Simulation summary

[LDA] LuAl (Pm-3m, no. 221): unit-cell volume (2 atoms) = 40.40 Å³
[r2SCAN] Ra2PbFeO6 (P4mm, no. 99): unit cell volume (Z = 1) = 148.9 Å³
[PBEsol] In3Al2NSb4 (R3m): volume of the conventional unit cell (hexagonal axes, 30 atoms) = 854.2 Å³
[r2SCAN] NiSb23O33(OH)3·H2O (P1, no. 1): unit cell volume = 1060 Å³, number of atoms in the cell = 66, volume per atom = 16.06 Å³
[r2SCAN] Mg2Ga2O3 (P-3m1, no. 164): unit cell volume = 902.4 Å³, number of atoms in the cell = 77
[HSE06] Tl2WO6 (P2_12_12_1, no. 19): volume of the unit cell (Z = 8) = 968.4 Å³, volume per atom = 13.45 Å³
[r2SCAN+rVV10] NaYTe2 (R-3m, no. 166): unit cell volume (hexagonal axes, Z = 3) = 373.8 Å³
[TPSS] Ag2PbGeTe4 (Ama2, no. 40): unit cell volume (32 atoms) = 999.8 Å³
[r2SCAN] ZrZnAl2 (P4/mmm, no. 123): volume of the unit cell (4 atoms) = 66.80 Å³
[PBEsol+D3(BJ)] cubic AlN (F-43m, no. 216): unit cell volume (8 atoms) = 83.11 Å³
[PBE+D3(BJ)] BiSbSTe2 (R3m): volume of the unit cell (hexagonal axes, Z = 3) = 444.0 Å³, volume per atom = 29.60 Å³
[PBE] ScRu3Fe3P4 (P-6m2, no. 187): unit cell volume = 141.0 Å³, number of formula units Z = 1
[r2SCAN] beta-Li2TiO3 (C2/c): unit cell volume = 421.9 Å³, number of formula units Z = 8
[HSE06] Y3GaO6 (Cmc2_1, no. 36): volume of the conventional unit cell (Z = 4) = 527.8 Å³, volume per atom = 13.19 Å³
[PBE] ZnSnO3 (P2/c, no. 13): cell volume V (20 atoms) = 233.8 Å³
[r2SCAN] CuIn2Se3Br (Cm): volume of the unit cell (Z = 2) = 392.4 Å³, volume per atom = 28.03 Å³